HfBiSr2O6 (P21/c) | hybrid DFT (HSE06) | computed band gap 0.0 eV